[r2SCAN+U, quasi-harmonic to first order, at constant pressure, with the electrons' part, if any] NbCr2Y4SbO14 (C2/m): C_P (r²SCAN+U, T = 300 K) = 431 J/(mol K)
[r2SCAN+U, quasi-harmonic to first order, at constant pressure, with the electrons' part, if any] β-manganese dioxide (MnO2): C_P (r²SCAN+U, T = 300 K) = 51.9 J/(mol K) [experiment: heat capacity 54 J/(mol K) (β, 298 K)]
[r2SCAN+U, quasi-harmonic to first order, at constant pressure, with the electrons' part, if any] Pt2TiO6 (P21212): C_P (r²SCAN+U, T = 300 K) = 162.0 J/(mol K)
[r2SCAN+U, quasi-harmonic to first order, at constant pressure, with the electrons' part, if any] Li4Cr5Ti3O16 (P2/m): C_P (r²SCAN+U, T = 300 K) = 524 J/(mol K)